Simulation summary

When AuCuGe₂La₂Zn₄ (Amm2, no. 38) is calculated with HISS, the unit cell volume is 393.1 Å³ and the number of formula units Z is 2. We ran DFT (PBEsol) on BaHf₂O₆Sr (P4/mmm, no. 123) and found that its unit cell volume is 140.4 Å³, its number of formula units Z is 1 and its volume per atom is 14.04 Å³. When indium monochloride (InCl) (Cmcm, no. 63) is calculated with r2SCAN+rVV10, the unit cell volume (Z = 8) is 463.0 Å³. We ran r2SCAN meta-GGA on CNTa₃ (P3m1, no. 156) and found that its unit cell volume is 63.40 Å³ and its number of atoms in the cell is 5. We ran r2SCAN meta-GGA on BeCd5Te6 (P3m1) and found that its unit cell volume (12 atoms) is 398.3 Å³ and its volume per atom is 33.19 Å³. When Ba₂Mg₁₄Pd₃ (R3̄m, no. 166) is calculated with r2SCAN meta-GGA, the unit cell volume (hexagonal axes) is 1324 Å³ and the number of formula units Z is 3. We ran r2SCAN meta-GGA on C₂CsEuO₆ (C2/c, no. 15) and found that its unit cell volume is 599.6 Å³ and its number of atoms in the cell is 40. When Ca4TiN4 (P-1) is calculated with r2SCANh, the unit cell volume is 281.0 Å³ and the number of formula units Z is 2. We ran DFT (PBE) on LaYAlGaO6 (R3) and found that its unit cell volume (hexagonal axes) is 341.0 Å³ and its number of atoms in the cell is 30. We ran PET-MAD-S 1.6 (machine-learned potential) on S₅TaV (I4mm, no. 107) and found that its unit cell volume (14 atoms) is 442.6 Å³ and its volume per atom is 31.62 Å³. When LiO₄V₂ (Fd3̄m, no. 227) is calculated with r2SCAN meta-GGA, the unit cell volume (56 atoms) is 553.3 Å³. We ran r2SCAN meta-GGA on Zr6Co7Al16 (Fm-3m) and found that its unit cell volume (116 atoms) is 1730 Å³ and its volume per atom is 14.91 Å³. We ran r2SCAN meta-GGA on Cu₂Mn₃NiO₈ (R3̄m, no. 166) and found that its unit cell volume (hexagonal axes) is 419.2 Å³ and its number of formula units Z is 3. When InSe₃TlZn (P2₁/m, no. 11) is calculated with r2SCAN+rVV10, the unit cell volume (Z = 2) is 317.8 Å³ and the volume per atom is 26.48 Å³. When Cs₂PdSb₂ (P4/mmm, no. 123) is calculated with r2SCAN meta-GGA, the unit cell volume (Z = 4) is 870.0 Å³. We ran r2SCAN meta-GGA on BCaO₄Sc (Pnma, no. 62) and found that its unit cell volume is 322.8 Å³, its number of formula units Z is 4 and its volume per atom is 11.53 Å³. When bismuth oxyselenide (Bi₂O₂Se) (I4/mmm, no. 139) is calculated with DFT (PBEsol), the unit cell volume (10 atoms) is 182.2 Å³. When PRe₂ (Pnma, no. 62) is calculated with r2SCAN+D3, the unit cell volume is 161.9 Å³, the number of formula units Z is 4 and the volume per atom is 13.49 Å³. When rhombohedral perovskite caesium germanium bromide is calculated with PBEsol+D3(BJ) (remark: doubtful: this method may have relaxed the cell to another structure than the given one), the unit cell volume (hexagonal axes, Z = 3) is 469.2 Å³. We ran r2SCAN+rVV10 on Br₄ClO₃Y (Pc, no. 7) and found that its unit cell volume is 410.4 Å³ and its number of formula units Z is 2. We ran r2SCAN+rVV10 on Cs₂NaSb (P6₃/mmc, no. 194) and found that its unit cell volume (Z = 2) is 355.2 Å³. We ran r2SCAN meta-GGA on Sm2RhCu (P21/m) and found that its unit cell volume is 178.1 Å³ and its number of atoms in the cell is 8. When BV₂ (I4/mcm, no. 140) is calculated with r2SCAN meta-GGA, the unit cell volume (Z = 4) is 124.8 Å³. When CoNb (Cmcm, no. 63) is calculated with r2SCAN meta-GGA, the unit cell volume (8 atoms) is 114.9 Å³.